We ran DFT-r2SCAN on Pd5Zn (Cmmm) and found that its spin polarisation at Fermi level is -13 %.
When Ca2NiPtO6 (P21/c) is calculated with r2SCAN+U, the spin polarisation at Fermi level is 96 %.
When Cu2PdSnS4 (I-42m) is calculated with DFT-r2SCAN, the spin polarisation at Fermi level is 2 %.